| compound | symmetry | method | remark | net magnetization [Bohr magnetons per atom] |
|---|---|---|---|---|
| FeHfMnRh | P4̄2m | r2SCAN meta-GGA | - | 1.1 |
| GaSe₄Ta₄Te₄ | F4̄3m | r2SCAN meta-GGA | the magnetic order is undecided | 0.1 |
| AlN | Pbam | r2SCAN meta-GGA | - | 0.0 |
| CdNpS₄Tl₂ | P2/m | r2SCAN+rVV10 | - | 0.0 |